Al3BN2P2 (space group P-4m2), +1.6% biaxial strain in the (001) plane / TPSS / cell volume per atom: 13.2 Å^3/atom